Simulation summary

Calculations on a Mn_Ga center in ZnInGaO4 [R3m] with r²SCAN with HSE06 band edges (remark: further charges may be stable) yield a transition level below conduction band (+2/+1) of 2.61 eV, a transition level above valence band (+1/0) of 1.04 eV and a transition level below conduction band (+1/0) of 1.97 eV.